Simulation summary

crystal & space group & functional & result \\
\hline
BeHfTe & P4/nmm & r2SCAN+rVV10 & unit cell volume (6 atoms) 128.2 Å³ \\
potassium orthovanadate (K₃VO₄) & I4̄2m & r2SCAN meta-GGA & unit cell volume (Z = 2) 321.6 Å³; volume per atom 20.10 Å³ \\
WSSe & P-3m1 & GFN1-xTB (tight binding) & unit cell volume (Z = 4) 214.4 Å³; volume per atom 17.87 Å³ \\
Pb₄SSe₂Te & P2/m & PET-OMAD-S (machine-learned potential) & unit cell volume (8 atoms) 232.5 Å³ \\
In₅N₂P₂As & R3m & r2SCAN meta-GGA & unit cell volume (hexagonal axes, Z = 3) 656.2 Å³; volume per atom 21.87 Å³ \\
Mg₁₄SnSb & Amm2 & DFT (PBEsol) & unit cell volume 728.1 Å³; number of formula units Z 2 \\
rock-salt SnSb & Fm-3m & r2SCAN meta-GGA & unit cell volume 231.4 Å³; number of formula units Z 4 \\
ScNi6C2TeS & Pm & PET-OMat-S (machine-learned potential) & unit cell volume (11 atoms) 153.9 Å³ \\